Simulation summary

Task: estimate the r²SCAN+rVV10 result for Ti2VMoTe5 (No. 107) (remark: the magnetic order is undecided).
Answer: magnetic moment 1.28 μB/formula unit

Task: estimate the r²SCAN+rVV10 result for LiFeHf2O6 (No. 146) (remark: another spin order may be lower).
Answer: magnetic moment 5.0 μB/formula unit

Task: estimate the r2SCAN meta-GGA result for YbAgSn (No. 187).
Answer: magnetic moment 0.00 μB/formula unit

Q: What does r2SCAN meta-GGA give for Sr2Mn2NiAs3 (P63/mmc)?
A: The magnetic moment is 0.00 μB/formula unit.

Q: What does r²SCANh give for Zn15SnTa8N24 (No. 1)?
A: The magnetic moment is 0.00 μB/formula unit.

Q: What does r2SCAN meta-GGA give for HfTi2N3 (No. 62)?
A: The magnetic moment is 0.00 μB/formula unit.

Task: estimate the r²SCAN+rVV10 result for Sr2SnF6 (No. 2).
Answer: magnetic moment 0.00 μB/formula unit

Q: What does r2SCAN meta-GGA give for CsRbSeO3 (No. 164)?
A: The magnetic moment is 0.00 μB/formula unit.